Simulation summary

Pt8Sb (C2/m) by r²SCAN => cell volume (18 atoms) 284.7 Å³
Pd5AuTe (P4/mmm) by r²SCAN => cell volume V (Z = 1) 120.5 Å³, volume per atom 17.22 Å³
U2Ni3Be (P63/mmc) by r²SCAN => volume of the unit cell (Z = 2) 166.9 Å³
In9Al2GaN12 (P31m) by BLYP => cell volume V 368.4 Å³, number of atoms in the cell 24
WTi5C6 (C2/m) by SevenNet-0 (machine-learned potential) => unit cell volume 244.4 Å³, number of formula units Z 2
Hf3Zr2N5 (R-3m) by MACE-MPA-0 (machine-learned potential) => unit cell volume (hexagonal axes) 356.8 Å³, number of formula units Z 3, volume per atom 11.89 Å³
CaCuGe2O6 (C2/c) by r2SCAN+U => unit cell volume (40 atoms) 478.0 Å³, volume per atom 11.95 Å³
Al4SbN3 (P21) by MS1 => unit-cell volume 230.0 Å³, number of atoms in the cell 16, volume per atom 14.38 Å³
CsAgCl2 (Cmcm) by r²SCAN => volume of the unit cell 481.1 Å³, number of atoms in the cell 16, volume per atom 30.07 Å³
BaPd8P (Fm-3m) by GGA-PBEsol => unit cell volume (40 atoms) 758.0 Å³
Ga2AlP2As (I4/mmm) by PET-OMAD-S (machine-learned potential) => volume of the unit cell (12 atoms) 204.3 Å³
ScInSe2 (R-3m) by GGA-PBEsol (remark: doubtful: it relaxed to a cell whose proportions differ from the given one's by over 8%) => unit-cell volume (hexagonal axes) 290.7 Å³, number of atoms in the cell 12, volume per atom 24.23 Å³
Sc2WN4 (Pnma) by HSEsol => unit cell volume (Z = 4) 356.4 Å³
BaZnInSn (R3m) by r²SCAN => unit-cell volume (hexagonal axes) 364.3 Å³, number of atoms in the cell 12
In5Ga3Se5S3 (Pm) by PBE+D3(BJ) => unit cell volume 422.5 Å³, number of formula units Z 1
TiGa2 (I41/amd) by r²SCAN => volume of the conventional unit cell 369.4 Å³, number of formula units Z 8